Formula, Symmetry, Case, Functional, Remark, Magnetic moment [μB/atom]
KGd2CuS4, #63, -, r²SCAN, -, 0.0
ZnNiPt2O4, #22, -, r2SCAN+U, -, 0.0
Cs2Bi2US6, C2/m, -, r2SCAN+rVV10, -, 0.0
Sc2CoRu, Fm-3m, -, r²SCAN, -, 0.0
Y3Cu, #63, -, r²SCAN, -, 0.0
TlMnGe2Br8, #2, -, r2SCAN+U+rVV10, -, 0.3
MoHgInF6, #149, lattice fixed to that of MoZnInF6, HSE, -, 0.3
ZnGaPS, #160, -, r²SCAN, -, 0.0
Dy2PdZn16, R3m, -, r²SCAN, 4f moments left out, 0.0
open-framework Si (Si24), -, -, r²SCAN, -, 0.0
Mn2IrGa, #119, -, r²SCAN, -, 0.0
KAlTe2, I4/mcm, -, HSE, -, 0.0
Fe4IrCoGe2, P-4m2, -, rVV10, -, 1.2
Ac2MnInO6, #12, -, r2SCAN+U, -, 0.4
ZrRhCu, Cmcm, -, GGA-PBEsol, -, 0.0
Ba2Sr(BO3)2, C2/m, -, r²SCAN, -, 0.0
FeNi3Pt12, #123, -, r²SCAN, -, 0.6
Ni3Cu4, #12, "(100) face, film 5.4 angstroms in thickness", r²SCAN, -, 0.3
FeIr4, C2/m, -1% biaxial strain in the (001) plane, PBEsol+SOC, -, 0.0
Sc4Mn3Al16, #123, -, r²SCAN, -, 0.0
LaAgRuO4, Pmc21, -, r²SCAN, -, 0.0
MgAl2SnN4, #82, -, r2SCANh, -, 0.0
Mg6Ti8N9, #164, -, r²SCAN, -, 0.0
MnFe2Si3, Cmmm, -, r2SCAN+rVV10, -, 0.8
KAgF2, #194, -, r²SCAN, -, 0.0
LiMnSBr, #31, -, r2SCAN+U+rVV10, -, 0.0
C7H4CuN4O3, #2, -, r2SCAN+rVV10, -, 0.1
Y5Sb4S, #12, -, r²SCAN, -, 0.0
V2AlB6, #191, -, r²SCAN, -, 0.0
Mg2ZrIn3, #65, -, r²SCAN, -, 0.0
Ni3TiTe4, #215, -, r²SCAN, -, 0.0
La3CoBi, Pm, -, r2SCAN+rVV10, -, 0.0